Calculated properties

Calculations on sarcopside-type magnesium phosphate (T/K = 600) with r2SCAN yield a cubic anharmonicity of the forces at classical thermal amplitudes as a percentage of the harmonic term of 18, a four-phonon share of heat-carrying phonon scattering in per cent of 9 and a percentage contribution of tunneling to thermal conductivity of 18. Calculations on lithium niobate-type zinc metagermanate (T/K = 300) with r2SCAN yield a cubic anharmonicity of the forces at classical thermal amplitudes as a percentage of the harmonic term of 13, a four-phonon share of heat-carrying phonon scattering in per cent of 8 and a percentage contribution of tunneling to thermal conductivity of 5. Calculations on the potassium magnesium bromide K4MgBr6 in R-3c, rhombohedral (T/K = 300) with r2SCAN+rVV10 yield a cubic anharmonicity of the forces at classical thermal amplitudes as a percentage of the harmonic term of 27, a four-phonon share of heat-carrying phonon scattering in per cent of 13 and a percentage contribution of tunneling to thermal conductivity of 35. Calculations on uranyl chloride in Pnma, orthorhombic (T/K = 300) with r2SCAN yield a cubic anharmonicity of the forces at classical thermal amplitudes as a percentage of the harmonic term of 16. With r2SCAN, we obtain for the indium ruthenium oxide InRuO4 in P2/c, monoclinic (T/K = 300) a cubic anharmonicity of the forces at classical thermal amplitudes as a percentage of the harmonic term of 15, a four-phonon share of heat-carrying phonon scattering in per cent of 4 and a percentage contribution of tunneling to thermal conductivity of 2. Calculations on Hf3SnO8 in P2 (at 300 K) with r2SCAN yield a cubic anharmonicity of the forces at classical thermal amplitudes as a percentage of the harmonic term of 13, a four-phonon share of heat-carrying phonon scattering in per cent of 3 and a percentage contribution of tunneling to thermal conductivity of 3. With r2SCAN+rVV10, we obtain for the strontium chromium selenide SrCr4Se8 in R-3m, rhombohedral (T/K = 300) a cubic anharmonicity of the forces at classical thermal amplitudes as a percentage of the harmonic term of 20, a four-phonon share of heat-carrying phonon scattering in per cent of 10 and a percentage contribution of tunneling to thermal conductivity of 6. Calculations on Sc2Zr3Fe2 intermetallic in C2/m, monoclinic (T/K = 300) with r2SCAN yield a cubic anharmonicity of the forces at classical thermal amplitudes as a percentage of the harmonic term of 15, a four-phonon share of heat-carrying phonon scattering in per cent of 3 and a percentage contribution of tunneling to thermal conductivity of 3. Calculations on the barium yttrium magnesium oxide BaY2MgO5 in Immm, orthorhombic (T/K = 300) with r2SCAN yield a cubic anharmonicity of the forces at classical thermal amplitudes as a percentage of the harmonic term of 12, a four-phonon share of heat-carrying phonon scattering in per cent of 11 and a percentage contribution of tunneling to thermal conductivity of 13. With r2SCAN, we obtain for the calcium zinc oxide CaZnO2 in Pna21, orthorhombic (T/K = 300) a cubic anharmonicity of the forces at classical thermal amplitudes as a percentage of the harmonic term of 22, a four-phonon share of heat-carrying phonon scattering in per cent of 10 and a percentage contribution of tunneling to thermal conductivity of 7. Calculations on KMnAs in P4/nmm (at 300 K) with r2SCAN+rVV10 yield a cubic anharmonicity of the forces at classical thermal amplitudes as a percentage of the harmonic term of 22, a four-phonon share of heat-carrying phonon scattering in per cent of 9 and a percentage contribution of tunneling to thermal conductivity of 1. Calculations on the erbium platinum antimonide ErPtSb in F-43m, cubic (T/K = 300) with r2SCAN yield a cubic anharmonicity of the forces at classical thermal amplitudes as a percentage of the harmonic term of 16, a four-phonon share of heat-carrying phonon scattering in per cent of 8 and a percentage contribution of tunneling to thermal conductivity of 1. With r2SCAN+U, we obtain for LaMo3(BO3)4 in R32, rhombohedral (T/K = 300) a cubic anharmonicity of the forces at classical thermal amplitudes as a percentage of the harmonic term of 13, a four-phonon share of heat-carrying phonon scattering in per cent of 31 and a percentage contribution of tunneling to thermal conductivity of 14. Calculations on BaMnPF in P4/nmm, tetragonal (T/K = 600) with r2SCAN yield a cubic anharmonicity of the forces at classical thermal amplitudes as a percentage of the harmonic term of 29, a four-phonon share of heat-carrying phonon scattering in per cent of 11 and a percentage contribution of tunneling to thermal conductivity of 4. With r2SCAN, we obtain for MgZn2TeO6 in C2/c, monoclinic (T/K = 600) a cubic anharmonicity of the forces at classical thermal amplitudes as a percentage of the harmonic term of 22, a four-phonon share of heat-carrying phonon scattering in per cent of 16 and a percentage contribution of tunneling to thermal conductivity of 26. With r2SCAN, we obtain for HfFeIrAl intermetallic in F-43m, cubic (T/K = 300) a cubic anharmonicity of the forces at classical thermal amplitudes as a percentage of the harmonic term of 10, a four-phonon share of heat-carrying phonon scattering in per cent of 4 and a percentage contribution of tunneling to thermal conductivity of 0.00. Calculations on TiCr2 in Fd-3m (at 300 K) with r2SCAN yield a cubic anharmonicity of the forces at classical thermal amplitudes as a percentage of the harmonic term of 7, a four-phonon share of heat-carrying phonon scattering in per cent of 6 and a percentage contribution of tunneling to thermal conductivity of 0.00. With r2SCAN+U, we obtain for Ba3Fe2PdO9 in P-3m1 (at 300 K) a cubic anharmonicity of the forces at classical thermal amplitudes as a percentage of the harmonic term of 20, a four-phonon share of heat-carrying phonon scattering in per cent of 7 and a percentage contribution of tunneling to thermal conductivity of 22. Calculations on the rubidium potassium mercury antimonide Rb2K2HgSb2 in R-3m, rhombohedral (T/K = 300) with r2SCAN+rVV10 yield a cubic anharmonicity of the forces at classical thermal amplitudes as a percentage of the harmonic term of 30, a four-phonon share of heat-carrying phonon scattering in per cent of 14 and a percentage contribution of tunneling to thermal conductivity of 8. Calculations on MgZn3(CO3)4 in R-3, rhombohedral (T/K = 600) with r2SCAN yield a cubic anharmonicity of the forces at classical thermal amplitudes as a percentage of the harmonic term of 17, a four-phonon share of heat-carrying phonon scattering in per cent of 16 and a percentage contribution of tunneling to thermal conductivity of 27. With r2SCAN, we obtain for the calcium nitride CaN in C2/m, monoclinic (T/K = 300) a cubic anharmonicity of the forces at classical thermal amplitudes as a percentage of the harmonic term of 20 and a percentage contribution of tunneling to thermal conductivity of 3. With r2SCAN+rVV10, we obtain for CoTeSe2 in P21/m, monoclinic (T/K = 300) a cubic anharmonicity of the forces at classical thermal amplitudes as a percentage of the harmonic term of 22, a four-phonon share of heat-carrying phonon scattering in per cent of 13 and a percentage contribution of tunneling to thermal conductivity of 7. Calculations on ZrP2S7 in Fddd, orthorhombic (T/K = 300) with r2SCAN+rVV10 yield a cubic anharmonicity of the forces at classical thermal amplitudes as a percentage of the harmonic term of 15, a four-phonon share of heat-carrying phonon scattering in per cent of 6 and a percentage contribution of tunneling to thermal conductivity of 10. With r2SCAN+rVV10, we obtain for ordered MoTe1.5Se0.5 in P-6m2, hexagonal (T/K = 600) a cubic anharmonicity of the forces at classical thermal amplitudes as a percentage of the harmonic term of 19, a four-phonon share of heat-carrying phonon scattering in per cent of 5 and a percentage contribution of tunneling to thermal conductivity of 1. Calculations on alpha-Zr in P63/mmc (at 600 K) with r2SCAN yield a cubic anharmonicity of the forces at classical thermal amplitudes as a percentage of the harmonic term of 22, a four-phonon share of heat-carrying phonon scattering in per cent of 8 and a percentage contribution of tunneling to thermal conductivity of 2. Calculations on the cadmium platinum oxide CdPt3O6 in Cmmm, orthorhombic (T/K = 600) with r2SCAN yield a cubic anharmonicity of the forces at classical thermal amplitudes as a percentage of the harmonic term of 17, a four-phonon share of heat-carrying phonon scattering in per cent of 11 and a percentage contribution of tunneling to thermal conductivity of 1. Calculations on Be2Ge2AsP3 in C2 (at 300 K) with r2SCAN yield a cubic anharmonicity of the forces at classical thermal amplitudes as a percentage of the harmonic term of 15, a four-phonon share of heat-carrying phonon scattering in per cent of 5 and a percentage contribution of tunneling to thermal conductivity of 0.00. Calculations on HfFeRuGe in F-43m (at 300 K) with r2SCAN yield a cubic anharmonicity of the forces at classical thermal amplitudes as a percentage of the harmonic term of 10, a four-phonon share of heat-carrying phonon scattering in per cent of 5 and a percentage contribution of tunneling to thermal conductivity of 1. Calculations on the hafnium zirconium selenide HfZr2Se6 in P-3m1, trigonal (T/K = 600) with r2SCAN+rVV10 yield a cubic anharmonicity of the forces at classical thermal amplitudes as a percentage of the harmonic term of 25, a four-phonon share of heat-carrying phonon scattering in per cent of 11 and a percentage contribution of tunneling to thermal conductivity of 4. With r2SCAN, we obtain for half-Heusler ZrCoSb in F-43m, cubic (T/K = 300) a cubic anharmonicity of the forces at classical thermal amplitudes as a percentage of the harmonic term of 12, a four-phonon share of heat-carrying phonon scattering in per cent of 5 and a percentage contribution of tunneling to thermal conductivity of 0.00. With r2SCAN+rVV10, we obtain for the strontium magnesium selenide SrMgSe2 in R-3m, rhombohedral (T/K = 300) a cubic anharmonicity of the forces at classical thermal amplitudes as a percentage of the harmonic term of 19, a four-phonon share of heat-carrying phonon scattering in per cent of 12 and a percentage contribution of tunneling to thermal conductivity of 4. Calculations on scheelite-type lithium scandium tetrafluoride (T/K = 600) with r2SCAN yield a cubic anharmonicity of the forces at classical thermal amplitudes as a percentage of the harmonic term of 24, a four-phonon share of heat-carrying phonon scattering in per cent of 14 and a percentage contribution of tunneling to thermal conductivity of 37.